First-principles data

Formula, Symmetry, Theory, Volume per atom [Å3/atom]
NiCo2O6, C2/m, r2SCAN+U+rVV10, 9.8